Computed values

cubic ZnNiCoZr in F$\bar{4}$3m, #216, under uniaxial strain of +1% in the [111] direction, other dimensions fixed by HSE06 -> lowest zone-center optical phonon frequency (negative if imaginary) 158.1 cm^-1